| Compound | Symmetry | System | Method | Remark | Result |
|---|---|---|---|---|---|
| TcYbO3 | R3c | - | r2SCAN meta-GGA | - | μ_0M 0.58 T; DOS spin polarization at E_F -100 % |
| Zr2PdSb3 | P-4m2 | (111) surface | DFT-LDA | - | specific surface energy 1.25 J/m2 |
| La3BO3N2 | Pnma | Vac_La, Wyck. 4c, x/a = 0.13, y/b = 0.25, z/c = 0.73 | HSE06 hybrid DFT | further charges may be stable | (-3/+3) thermodynamic transition level above the valence band edge 1.00 eV; (-3/+3) thermodynamic transition level below the conduction band edge 1.15 eV |
| cubic GaN(100) on a LiF(100) substrate | - | - | r2SCAN+rVV10 | - | ideal work of separation 1.08 J/m2; smallest cross-interface atomic separation 1.93 Å; interfacial dipole 1.52 eV |
| ThAlRbS4 | P2_1/m | - | r2SCAN+rVV10 | - | m*_DOS (electrons) 1.9 m_e; conduction-band effective DOS at 300 K 6.6e+19 cm^-3; E_CB2 − E_CB1 0.35 eV; hole effective mass m_p* 0.73 m_e; effective hole mass for density of states calculations 1.8 m_e; effective density of states at the valence band edge at 300 K 6e+19 cm^-3 |
| tungsten(VI) dichloride dioxide (WO2Cl2) | Pmc2_1 | S_Cl, in equilibrium with the host's decomposition products | r2SCAN+rVV10 with HSE06 band edges | further charges may be stable | E_f(q = +3, E_F = E_VBM) -3.13 eV; E_f(q = +2, E_F = E_VBM) -1.25 eV; E_f(q = 0, E_F = E_VBM) 2.02 eV; E_f(q = -1, E_F = E_VBM) 4.06 eV |
| NaRbS | P4/nmm | Vac_S | r2SCAN+rVV10 with HSE06 band edges | further charges may be stable | (+1/+2) thermodynamic transition level above the valence band edge 1.17 eV; (+1/+2) thermodynamic transition level below the conduction band edge 2.30 eV; (0/+1) thermodynamic transition level above the valence band edge 2.50 eV; (0/+1) thermodynamic transition level below the conduction band edge 0.96 eV |
| Mn7W6 | R-3m | - | r2SCAN meta-GGA | - | formation energy 0.10 eV/atom |
| Pt3FeTi | C2/c | - | r2SCAN meta-GGA | - | N(E_F) 0.67 per eV per atom |
| InPt3Sr2Si4 | P-4m2 | - | r2SCAN meta-GGA | - | lightness in the CIE L*a*b* color space 73; CIELAB a* (+ red, − green) 7; CIELAB yellow-blue coordinate b* 4; metric chroma C*_ab 8 |
| Zn5AgY2 | Cmcm | - | r2SCAN meta-GGA | - | plasma energy ħω_p 3.76 eV; square root of the mean-square Fermi velocity 4.55 ×10⁵ m/s; ρ_0λ product 17.0 ×10⁻¹⁶ Ω m²; ω_p,min 2.54 eV; largest intraband plasma frequency 4.75 eV; ρ × λ (best axis) 11.0 ×10⁻¹⁶ Ω m² |
| ZrVP2O8 | C2/m | - | r2SCAN+U | - | average spin moment per V atom including induced moments 3 μ_B |
| Mo3Nb | P2_1/m | - | r2SCAN meta-GGA | - | density ρ 9.538 g/cc; average nearest-neighbour interatomic distance 2.636 Å; cell parameter a 5.280 Å; b-axis lattice constant 2.645 Å; c-axis length 9.495 Å; angle between the a and c axes of the conventional cell 90.37 deg |
| copper indium telluride (CuInTe2) | R3m | - | r2SCAN+rVV10 | - | ε_2 at 0.5 eV excluding the intraband (Drude) term 3.8; ε_2 at 0.75 eV excluding the intraband (Drude) term 2.6; ε_2 at 1 eV excluding the intraband (Drude) term 3.7; ε_2 at 1.25 eV excluding the intraband (Drude) term 6.3; ε_2 at 1.5 eV excluding the intraband (Drude) term 8.9; ε_2 at 2 eV excluding the intraband (Drude) term 5.4 |
| MgSiP0.733As1.267 | I-42d | random alloy | HSE06 hybrid DFT | - | separation between the VBM and the conduction-band edge close to wave vector (0.1, 0, 1) 2.22 eV |
| La3Si2O8F | C2/c | - | r2SCAN meta-GGA | - | elastic shear modulus 44.6 GPa; E 118 GPa; negative ratio of transverse to axial strain 0.33; density ρ 5.19 g/cc; bulk modulus B 108 GPa; universal anisotropy index (5G_V/G_R + K_V/K_R − 6) 0.35 |